Calculated properties

1. BaNi9 (space group P-3): r2SCAN (remark: the magnetic order is undecided) magnetic moment per formula unit 6.4 μB
2. CaZr2Ir2 (space group I4/mmm): r2SCAN magnetic moment 0.00 μB/formula unit
3. H2I2Th (space group R-3m): r2SCAN+D4 magnetic moment per formula unit 0.00 μB
4. CsAgGe2Cl6 (space group Pa-3): r2SCAN net magnetic moment 0.00 μB per formula unit
5. LiO8W2Y (space group P2): r2SCAN total spin moment 0.00 μB per formula unit
6. CuGa3La (space group I4mm): r2SCAN magnetic moment 0.00 μB/formula unit
7. La2PbTe (space group P4/mmm): r2SCAN+rVV10 total spin moment 0.00 μB/formula unit
8. AsCd2Ge2P3 (space group C2): r2SCAN net magnetic moment 0.00 μB per formula unit
9. Fe5GaNi6 (space group C2/m): r2SCAN (remark: another spin order may be lower) magnetic moment 18.18 μB/formula unit
10. half-Heusler MnPtSb: PBEsol net magnetic moment 4.04 μB per formula unit
11. SrRe2O8 (space group P4/nnc): r2SCAN net magnetic moment 0.00 μB/formula unit
12. Co2Ni3Pd3 (space group Pm): HSE06 (remark: another spin order may be lower) net magnetic moment 8.11 μB/formula unit
13. Sr4Hg3Sb (space group I4/mmm): r2SCAN total magnetic moment per formula unit 0.00 μB
14. AcInPt (space group P-62m): r2SCAN net magnetic moment 0.00 μB/formula unit
15. FeZn (space group P4/mmm): r2SCAN total magnetic moment 2.53 μB/formula unit
16. CoSiTi (space group Pnma): r2SCAN net magnetic moment 0.83 μB per formula unit
17. Cl6CrRb2Ti (space group C2): r2SCAN+U+rVV10 net magnetic moment 0.00 μB/formula unit
18. Cs3AuO (space group Pm-3m): r2SCAN+rVV10 magnetic moment per formula unit 0.00 μB
19. Hf2SbSc (space group I-4): r2SCAN magnetic moment per formula unit 0.00 μB
20. Hf2O8TiW (space group Cmm2): PBEsol (remark: another spin order may be lower) M_tot per f.u. 1.99 μ_B
21. AsLiMnO5 (space group P-1): r2SCAN+U+rVV10 magnetic moment 0.00 μB/formula unit
22. In4Sc3Y2 (space group Pnma): r2SCAN net magnetic moment 0.00 μB/formula unit
23. BeF3Na (space group C222_1): r2SCAN+rVV10 total spin moment per formula unit 0.00 μB
24. BCuSTe (space group Cc): r2SCAN total magnetic moment per formula unit 0.00 μB
25. Cs3ITe (space group Pm-3m): r2SCAN+rVV10 total spin moment 0.00 μB/formula unit
26. Pd3V (space group P6_3/mmc): PBEsol+SOC magnetic moment 0.00 μB/formula unit
27. C2MoTi2Zn (space group P-3m1): r2SCAN magnetic moment 0.00 μB per formula unit
28. CoMg2O3 (space group P-3m1): BEEF-vdW (remark: another spin order may be lower) total magnetic moment 3.0 μB/formula unit
29. MoSe6TaV2 (space group R3): PBEsol (remark: doubtful; another spin order may be lower) magnetic moment 2.72 μB/formula unit
30. AlCaCo2Si2 (space group Amm2): r2SCAN magnetic moment 0.00 μB per formula unit
31. PdRh (space group R-3m): optB86b-vdW total magnetic moment 0.00 μB/formula unit
32. spinel MoNa2O4: r2SCAN+rVV10 magnetic moment 0.00 μB/formula unit